Q: What does r2SCAN give for molybdenum diarsenide (MoAs2) (Cmc2_1, No. 36) (under biaxial strain of -1% in the (001) plane)?
A: The longest distance from As to its first shell of neighbours is 2.595 Å and the strain normal to the (001) plane is 0.759 %.